Calculations on BiSc₃S₂Te₄ (R3m) with rVV10 yield a directionally averaged hole effective mass (harmonic mean) of 0.271 m₀.
With WC, we obtain for Y₂Ag₂Te₃Se (Cm) a directionally averaged hole effective mass (harmonic mean) of 0.364 m₀.
Calculations on CrP2 (P-6m2) with DFT (r2SCAN) (remark: doubtful: the gap is so narrow that the bands may be inverted) yield a directionally averaged hole effective mass (harmonic mean) of 0.584 m₀.
With DFT (r2SCAN), we obtain for Cd2Zn4S2TeSe3 (Cm) (-1% uniaxial strain along [001]) a directionally averaged hole effective mass (harmonic mean) of 0.303 m₀, a total energy per atom referenced to zero strain of 0.550 meV/atom and a σ (uniaxial, tension positive) of -0.645 GPa.
Calculations on the rubidium lanthanum yttrium oxide Rb₂LaYO₄ (P2/m) (in the unit cell of K₂LaYO₄) with DFT-PBEsol yield a directionally averaged hole effective mass (harmonic mean) of 0.991 m₀ and a median ħω of optical transitions of 9.026 eV.
Calculations on In2Ga4SeS5 (Cm) (+5.4% shear strain between [010] and [100]) with rev-vdW-DF2 yield a directionally averaged hole effective mass (harmonic mean) of 0.285 m₀, a total energy per atom referenced to zero strain of 3.419 meV/atom and a τ_shear of 0.839 GPa.
With hybrid DFT (HSE06), we obtain for cesium manganese tribromide (P6₃/mmc) (under biaxial strain of +1% in the (0001) plane) (remark: not the ground state; doubtful) a directionally averaged hole effective mass (harmonic mean) of 1.024 m₀.
Calculations on CsMg4N2As (P4/mmm) with DFT-PBEsol (remark: doubtful) yield a directionally averaged hole effective mass (harmonic mean) of 0.221 m₀.
Calculations on Cu2CdSiSe2Te2 (C2) with MS-PBEl yield a directionally averaged hole effective mass (harmonic mean) of 0.199 m₀.
Calculations on the indium gallium aluminum nitride In₂GaAlN₄ (Imm2) (under biaxial strain of +1% in the (001) plane) with PBEsol+D3 yield a directionally averaged hole effective mass (harmonic mean) of 0.694 m₀.
With DFT (r2SCAN), we obtain for KNaBeGeI₆ (R3) a directionally averaged hole effective mass (harmonic mean) of 2.197 m₀.
Calculations on Mg4ZnSTe2Se2 (P1) with DFT-PBEsol yield a directionally averaged hole effective mass (harmonic mean) of 0.518 m₀, a median ħω of optical transitions of 5.289 eV and a mixing enthalpy with respect to P1 Mg₄ZnSSe₄ and P1 Mg₄ZnSTe₄ of 12.66 meV/atom.
With DFT (r2SCAN), we obtain for the potassium copper phosphide K₅CuP₂ (R3̄m) (remark: doubtful) a directionally averaged hole effective mass (harmonic mean) of 2.789 m₀.
With DFT (r2SCAN), we obtain for NaIn3As2Se2 (P-4m2) (on the lattice of CuIn3As2Se2) a directionally averaged hole effective mass (harmonic mean) of 0.290 m₀.
With DFT (r2SCAN), we obtain for the indium scandium nitride InScN₂ (P3̄m1) (in the unit cell of GaScN₂) a directionally averaged hole effective mass (harmonic mean) of 0.860 m₀.
Calculations on the cesium copper phosphide CsCu₂P (I4₁/amd) (external pressure of 1 GPa) with WC yield a directionally averaged hole effective mass (harmonic mean) of 0.742 m₀.